* Nb₃Te₀.₅Sn₀.₅ (No. 223), random substitutional alloy: DFT (r2SCAN) formation energy -0.27 eV per atom
* AlMg₃Sc₄ (No. 123): DFT (r2SCAN) formation energy -0.15 eV per atom
* CsS₈Tb₅ (No. 12): r2SCAN+rVV10 formation energy -2.34 eV per atom
* AgLa₂LiO₂S₂ (No. 115): RPA@r2SCAN formation energy -2.45 eV per atom
* Co₂CrPd₉ (No. 123): DFT (r2SCAN) formation energy -0.04 eV per atom
* FeGa₂S₂Se₂ (No. 5): DFT (r2SCAN) formation energy -0.67 eV per atom
* As₂Ba₃Pd (No. 62): r2SCAN+rVV10 formation energy -1.19 eV per atom
* Bi₃InS₆ (No. 11): rev-vdW-DF2 formation energy -0.45 eV per atom
* K3Cu2RhCl9 (P-3m1): DFT (r2SCAN) formation energy -1.36 eV per atom
* Cd₅HgS₄Se₂ (No. 164): AM05 (remark: doubtful: it includes the strain energy of another functional's geometry) formation energy -0.43 eV per atom
* AlN₃Y₄ (No. 194): DFT (r2SCAN) formation energy -1.51 eV per atom
* Bi₂MgSn₂ (No. 36): r2SCAN-L (remark: doubtful: it includes the strain energy of another functional's geometry) formation energy 0.04 eV per atom
* AgInSe2 (Fd-3m): DFT (r2SCAN) formation energy -0.46 eV per atom; vs measured: AgInSe2 (I-42d): formation enthalpy = -241.8 kJ/mol
* Ca₃PbS₈Sr₃ (No. 166): r2SCAN+rVV10 formation energy -2.05 eV per atom
* zinc hexafluorostannate (No. 149): vdW-DF2 formation energy -2.57 eV per atom
* ScPd2Ga7 (I4/mmm): AM05 (remark: doubtful: it includes the strain energy of another functional's geometry) formation energy -0.50 eV per atom
* Al₃FeRh₂ (No. 123): WC (remark: doubtful: it includes the strain energy of another functional's geometry) formation energy -0.84 eV per atom
* In₂PoSi (No. 122): HSE06+D3 formation energy 0.02 eV per atom
* Cl₆CsPuZn (No. 149): r2SCAN+rVV10 formation energy -2.07 eV per atom
* CsFO₄Ti₂ (No. 33): hybrid DFT (HSE06) formation energy -3.04 eV per atom
* BeCu2Cl4 (I-42m): BEEF-vdW formation energy -0.95 eV per atom
* As₂CdFr₂Zn (No. 187): DFT (r2SCAN) formation energy -0.47 eV per atom
* Cu₂RhSc (No. 143): DFT (r2SCAN) formation energy -0.51 eV per atom
* AgAu₅Pd₆ (No. 65): DFT (r2SCAN) formation energy -0.08 eV per atom